Calculated properties

manganese tribromide (MnBr₃) [No. 148], no spin by DFT (LDA) => energy relative to the ferromagnetic start 626.5 meV per Mn atom
MgScCrS₄ (110) surface [No. 74] by DFT (r2SCAN) => surface ionization energy 5.7 eV
Tl2CaMgBr6 [R-3] by r²SCAN+rVV10 => formation energy -1.6 eV/atom
Y2CoPdGe4 [Amm2] by DFT (r2SCAN) => volume 18 Å³/atom
Si3N4, As migration by the interstitial mechanism, β-phase, charge +1 by hybrid DFT (HSE06) (remark: this method missed its lab check) => migration barrier (along [0 0 1]) 0.00 eV
IGZO (InGaZnO₄) [No. 10], Hf_In–Sn_Ga, an ordered alloy by DFT (r2SCAN) (remark: Hf_In–Sn_Ga(+2) can rearrange into a lower defect) => binding energy (positive if they attract) (Hf_In(+1) + Sn_Ga(+1) → Hf_In–Sn_Ga(+2)) -0.10 eV
Be₂AlPN₄ [No. 31] by G0W0 with the Bethe-Salpeter equation (from r²SCAN) (remark: estimated for the indirect exciton, with the direct one at 7.16 eV) => computed optical gap by G0W0 and the Bethe-Salpeter equation 7.02 eV
Sc₂Ru₃Zn [No. 166] by DFT (r2SCAN) => site moments (Sc) -0.20 μB, site moments (Ru) 0.74 μB
KSiSe3 [P-1] by r²SCAN+rVV10 => mean Bader basin volume (K) 22.3 Å³, mean Bader basin volume (Si) 8.4 Å³, mean Bader basin volume (Se) 36.7 Å³
LaPdSn4 [Cmcm] by DFT (r2SCAN) => volume 26 Å³/atom
TiNbSn2As2 [P4mm], +4.5% biaxial strain in the (001) plane, other dimensions held by AM05 => computed band gap 0.0 eV
GdYScSbO₇ [No. 74], at 300 K by DFT (r2SCAN) => frequency below which heat is carried in 100 nm grains (50%) 85 cm-1, frequency below which heat is carried in 100 nm grains (90%) 410 cm-1